Calculated properties

Compound; Space group; Method; Remark; Result
Tl3Re2NBr10; No. 139; HSE06; -; calculated minimum direct band gap 1.83 eV
KCaTmBr6; No. 163; r2SCAN+rVV10; 4f levels left out; calculated minimum direct band gap 5.17 eV
lithium samarium tungstate; No. 2; HSE06; 4f levels left out; calculated minimum direct band gap 5.08 eV
Ca4HgBr8; No. 12; HSE06; -; "calculated minimum direct band gap 4.45 eV; calculated E_gap with SO coupling 4.31 eV; calculated lowest direct bandgap including spin-orbit interaction 4.43 eV"